Computed values

r²SCAN run on Hf3V8In in R3m finished: net spin moment (with spin-orbit coupling) = 1.03 μB per formula unit
r²SCAN run on Sr12MgAu5 in Immm finished: net spin moment (with spin-orbit coupling) = 0.44 μB per formula unit
r2SCAN+U run on RaLaCo2O5 in C2/m finished: net spin moment (with spin-orbit coupling) = 1.00 μB per formula unit
r²SCAN run on Ba2Rh4Sb3As in P-4m2 finished: net spin moment (with spin-orbit coupling) = 0.71 μB per formula unit